Calculated properties

crystal	symmetry	system	functional	remark	result	experiment
CsH<sub>2</sub>N	P1, triclinic	-	DFT (r2SCAN)	-	lattice constant a 4.209 Å; lattice constant b 4.520 Å; lattice constant c 4.551 Å; density 3.227 g/cm³; mean distance to the nearest neighbour 1.518 Å	CsH2N (P4/nmm): density 3.7 g/cm³
RbBeP	Pnma, orthorhombic	-	r2SCAN+rVV10	-	shear modulus 17.1 GPa; Young's modulus 43.4 GPa; Poisson ratio 0.27; density 2.87 g/cm³; hydrostatic bulk modulus 28.7 GPa; universal anisotropy index 3.3	-
TbAgTe<sub>2</sub>	P-42<sub>1</sub>m, tetragonal	-	r2SCAN+rVV10 and r2SCAN	signs depend on the cell's orientation	piezoelectric stress coefficient (e14) -0.11 C/m²; piezoelectric stress coefficient (e36) -0.63 C/m²	-
BaGa4O7	Pmn21	F on O's site, site 4b at 0.13 0.72 0.86	hybrid DFT (HSE06)	-	transition level above valence band (+1/-1) 4.01 eV; transition level below conduction band (+1/-1) 0.57 eV	-